Computed values

crystal & symmetry & method & L* & CIE a* & yellowness (b*) & C* \\
\hline
Ca$_{3}$Tl$_{5}$Cl$_{12}$ & P$\bar{6}$2m & r2SCAN+rVV10 & 35 & -3 & -5 & 6 \\
Ti$_{3}$N & R$\bar{3}$c & DFT-r2SCAN & 78 & -3 & 5 & 6 \\